| Crystal | Space group | Functional | zz component of the Zn electric-field-gradient tensor in its principal axis system [×10²¹ V/m²] | Zn quadrupolar asymmetry parameter η$_Q$ | Absolute value of the nuclear quadrupole coupling constant of zinc [MHz] | Position of the highest-frequency peak in the zinc NQR spectrum [MHz] | zz component of the Al electric-field-gradient tensor in its principal axis system [×10²¹ V/m²] | Al quadrupolar asymmetry parameter η$_Q$ |
|---|---|---|---|---|---|---|---|---|
| Ag3Zn3Al | P63/m | r2SCAN meta-GGA | 0.72 | 0.77 | 2.14 | 0.588 | -0.70 | 0.00 |